DFT results

## C2 Hg1 O6 Sr1 (space group R-3, No. 148)
r²SCAN results
density: 5.08 g/cm³
energy above competing phases: 30 meV/atom
cohesive energy: 5.17 eV/atom

## Ca2 O6 Sb1 Sc1 (space group R3, No. 146)
HSE results
volume: 12.3 Å³ per atom